Simulation summary

CaScHf2N4 (Imma) by r2SCAN -> unscreened Drude plasma energy 4.87 eV, minimum Drude plasma frequency over polarization directions 4.67 eV, lowest plasmon energy 1.82 eV, extent of the optically clear region above the plasmon energy 0.94 eV, fraction of incident sunlight absorbed by an opaque specimen 51 %, visible light transmittance of a 10 nm film 93 %
intermetallic MgAg₃Sn₂ (Cmcm, No. 63) by r2SCAN -> unscreened Drude plasma energy 5.48 eV, minimum Drude plasma frequency over polarization directions 5.03 eV, lowest plasmon energy 10.60 eV, localised surface plasmon Q factor (−ε1/ε2) for 633 nm light 0.98, fraction of incident sunlight absorbed by an opaque specimen 24 %, visible light transmittance of a 10 nm film 19 %
ScMg2CBi (P4/mmm) by r2SCAN -> unscreened Drude plasma energy 2.17 eV, minimum Drude plasma frequency over polarization directions 1.67 eV, lowest plasmon energy 15.24 eV, fraction of incident sunlight absorbed by an opaque specimen 53 %, visible light transmittance of a 10 nm film 19 %, spectral extent of optical hyperbolicity 0.00 eV
Mg2Rh5GaB2 (P4/mbm) by r2SCAN -> unscreened Drude plasma energy 4.14 eV, minimum Drude plasma frequency over polarization directions 3.32 eV, lowest plasmon energy 17.13 eV, fraction of incident sunlight absorbed by an opaque specimen 44 %, visible light transmittance of a 10 nm film 29 %, spectral extent of optical hyperbolicity 0.00 eV
ScNb2Ga2 (P4/mbm) by r2SCAN -> unscreened Drude plasma energy 3.37 eV, minimum Drude plasma frequency over polarization directions 2.65 eV, lowest plasmon energy 17.19 eV, fraction of incident sunlight absorbed by an opaque specimen 48 %, visible light transmittance of a 10 nm film 29 %, spectral extent of optical hyperbolicity 0.00 eV
dysprosium platinum silicide (DyPtSi) (Pnma, No. 62) by r2SCAN -> unscreened Drude plasma energy 4.15 eV, minimum Drude plasma frequency over polarization directions 3.46 eV, lowest plasmon energy 16.72 eV, fraction of incident sunlight absorbed by an opaque specimen 49 %, visible light transmittance of a 10 nm film 34 %, spectral extent of optical hyperbolicity 0.00 eV
intermetallic SrNiGa (P4/nmm, No. 129) by r2SCAN -> unscreened Drude plasma energy 3.85 eV, minimum Drude plasma frequency over polarization directions 2.87 eV, lowest plasmon energy 11.48 eV, localised surface plasmon Q factor (−ε1/ε2) for 633 nm light 0.27, fraction of incident sunlight absorbed by an opaque specimen 42 %, visible light transmittance of a 10 nm film 39 %
intermetallic MgPd₄Ga₃ (R3̄m, No. 166) by r2SCAN -> unscreened Drude plasma energy 6.52 eV, minimum Drude plasma frequency over polarization directions 4.86 eV, lowest plasmon energy 12.88 eV, localised surface plasmon Q factor (−ε1/ε2) for 633 nm light 1.8, fraction of incident sunlight absorbed by an opaque specimen 28 %, visible light transmittance of a 10 nm film 57 %